DFT results

Ga₂Zn₄O₇ [P6₃/mmc] was studied in r2SCAN, where its unit cell volume (Z = 2) equals 290.2 Å³.